DFT results

Ir2Co5 (C2/m), (001) surface, 5.6 Å film by PBEsol+DMFT -> electronic heat capacity coefficient γ 89.95 mJ/(mol K²)
KMoBr6 (R-3m) by PBEsol+DMFT -> electronic heat capacity coefficient γ 54.032 mJ/(mol K²)
ScTiN (Pnma) by r2SCAN meta-GGA -> energy above hull 106 meV/atom, cohesive energy 5.86 eV/atom, states at Fermi level 0.51 per eV per atom, unenhanced Sommerfeld coefficient 3.57 mJ/(mol K²), density 4.15 g/cm³
Ti3V2N4 (C2/m) by r2SCAN meta-GGA -> energy above hull 38 meV/atom, cohesive energy 6.35 eV/atom, states at Fermi level 0.24 per eV per atom, unenhanced Sommerfeld coefficient 5.13 mJ/(mol K²), density 5.58 g/cm³
LaCoPtAs2 (I-4m2) by PBEsol+DMFT -> electronic heat capacity coefficient γ 51.55 mJ/(mol K²)
LaRuSi (P4/nmm) by DFT (PBEsol) -> lowest optical phonon at the zone centre (negative if imaginary) 98.76 cm⁻¹, mean linear thermal expansion coefficient at 300 K 6.116 10⁻⁶/K, mean Grüneisen parameter at 300 K 0.703, heat capacity at constant pressure at 300 K 70.11 J/(mol K), entropy at 298.15 K 96.96 J/(mol K)
stoichiometric Pd3Ga7 by r2SCAN meta-GGA -> volume change on forming from the elements -5.59 %, heat of formation -406.5 kJ/mol, energy above competing phases -21.9 kJ/mol, Young's modulus 137.200 GPa, bulk modulus 108.8 GPa, shear modulus 53.2 GPa
MgNiCoF6 (P-31c) by r2SCAN+U -> vibrational entropy (50 K) 8.1 J/(mol K), vibrational entropy (100 K) 38.7 J/(mol K), vibrational entropy (200 K) 118.8 J/(mol K), vibrational entropy (298 K) 187.2 J/(mol K), vibrational entropy (600 K) 328.5 J/(mol K), vibrational entropy (1000 K) 440.1 J/(mol K)
WRe8C (Pmn21) by r2SCAN, quasi-harmonic to first order, at constant pressure, with the electrons' part, if any -> heat capacity at constant pressure at 300 K by r2SCAN 234 J/(mol K)
Ba3Ti2O7 (Fmm2) by r2SCAN meta-GGA -> isochoric heat capacity (50 K) 47 J/(mol K), isochoric heat capacity (100 K) 116 J/(mol K), isochoric heat capacity (200 K) 206 J/(mol K), isochoric heat capacity (298 K) 246 J/(mol K), isochoric heat capacity (600 K) 283 J/(mol K), isochoric heat capacity (1000 K) 294 J/(mol K)
leonardsenite (MgAlF5·2H2O) by r2SCAN meta-GGA -> isochoric heat capacity (50 K) 25 J/(mol K), isochoric heat capacity (100 K) 78 J/(mol K), isochoric heat capacity (200 K) 164 J/(mol K), isochoric heat capacity (298 K) 209 J/(mol K), isochoric heat capacity (600 K) 260 J/(mol K), isochoric heat capacity (1000 K) 282 J/(mol K)
Ti4AuAsN2 (P-6m2) by r2SCAN meta-GGA -> energy above hull 80 meV/atom, cohesive energy 5.63 eV/atom, states at Fermi level 0.40 per eV per atom, unenhanced Sommerfeld coefficient 7.52 mJ/(mol K²), density 7.79 g/cm³, formation energy with spin-orbit coupling -1.317 eV/atom